Q: What does DFT-PBEsol give for PbBi2SnO6 in R3?
A: The conventional cell volume (hexagonal axes) is 469.8 Å³, the number of atoms in the cell is 30 and the volume per atom is 15.66 Å³.

Q: What does PBE+D3(BJ) give for IrS$_2$ in No. 164?
A: The unit-cell volume (Z = 1) is 50.28 Å³.

Q: What does DFT (r2SCAN) give for YCa$_2$P in No. 72?
A: The volume of the unit cell is 1071 Å³ and the number of formula units Z is 8.

Task: estimate the r²SCAN+rVV10 result for LiGeCl$_3$ in No. 198.
Answer: cell volume 464.4 Å³, number of formula units Z 4 and volume per atom 23.22 Å³